- Gd3CTeBr2 [I4122]: r2SCAN+rVV10 magnetic moment 3.12 μB/atom
- CoZnTe2 [R3m], +3% uniaxial strain along [1-100], other dimensions held: GGA-PBEsol magnetic moment 0.42 μB/atom
- CsCl-type RhY: GGA-PBE magnetic moment 0.00 μB/atom
- tetragonal Rb2NiFeCl6 (rubidium nickel iron chloride) [P4/mmm]: r2SCAN+U+rVV10 magnetic moment 0.00 μB/atom
- monoclinic intermetallic Y2Ni17 [C2/m]: GGA-PBE magnetic moment 0.37 μB/atom; vs experiment: Y2Ni17 (P63/mmc): saturation moment per atom 0.26 μB
- tetragonal LaZrSi (lanthanum zirconium silicide) [I4/mmm]: r2SCAN+rVV10 magnetic moment 0.51 μB/atom
- trigonal GaHSiSr [P3m1]: HSE06 magnetic moment 0.00 μB/atom
- hexagonal CsAlSi (cesium aluminum silicide) [P63/mmc]: r2SCAN+rVV10 magnetic moment 0.00 μB/atom
- orthorhombic intermetallic ZrTi2Al [Cmcm]: GGA-PBE magnetic moment 0.00 μB/atom
- tetragonal Ag2KS4Sb [I-42m]: r2SCAN+rVV10 magnetic moment 0.00 μB/atom
- tetragonal Bi2BrO4Y [P4/mmm]: r2SCAN+rVV10 magnetic moment 0.00 μB/atom
- orthorhombic NaInSe2 (sodium indium selenide) [Fdd2]: r2SCAN+rVV10 magnetic moment 0.00 μB/atom